Simulation summary

RbSrBr3 in Cmcm by diffusion Monte Carlo on cohesion (with LDA's fixed nodes, against r2SCAN) -> DMC correction to the cohesive energy 0.11 eV/atom